First-principles data

When Al on Si's site in SnGe2Si (I-42d) is calculated with the study of a defect (r2SCAN, against HSE06's band edges), the defect formation energy E_f (EF at midgap, most favorable chemical potentials) is -0.18 eV. We ran the study of a defect (r2SCAN, against HSE06's band edges, with one trapped carrier's self-interaction removed) on the point defect K(i) in ZrMo2O8 (C2/c) and found that its defect formation energy E_f (EF at midgap, most favorable chemical potentials) is 0.08 eV and its formation energy of interstitial K at mid-gap, referenced to elemental K is -3.26 eV.